{"compound": "As2 Ba2 Sr1", "space_group": "P-3m1, No. 164", "method": "SOGGA", "unit cell volume (5 atoms) [Å³]": 173.1, "volume per atom [Å³]": 34.61}
{"compound": "HfO2", "space_group": "Pca21", "method": "r2SCAN", "unit cell volume (Z = 4) [Å³]": 132.8, "volume per atom [Å³]": 11.07}
{"compound": "KSr3N8", "space_group": "P4/mmm", "method": "r2SCAN+rVV10", "unit cell volume [Å³]": 187.0, "number of formula units Z": 1}
{"compound": "C4 N1 Nb4 Ta1", "space_group": "Amm2, No. 38", "method": "PBE", "unit cell volume (Z = 2) [Å³]": 228.6}
{"compound": "Mo1 S4 Sn1", "space_group": "P2/m, No. 10", "method": "r2SCAN+rVV10", "unit cell volume (6 atoms) [Å³]": 125.4}
{"compound": "orthorhombic strontium tin oxide", "space_group": "Pnma, No. 62", "method": "PBE", "unit cell volume (20 atoms) [Å³]": 275.7}
{"compound": "Ga1 Pd2 Sb1 Ti2", "space_group": "Ama2, No. 40", "method": "HSE06", "unit cell volume [Å³]": 880.9, "number of atoms in the cell": 48}
{"compound": "NaP3", "space_group": "R-3m", "method": "PBEsol", "unit cell volume (hexagonal axes) [Å³]": 365.0, "number of formula units Z": 3, "volume per atom [Å³]": 30.42}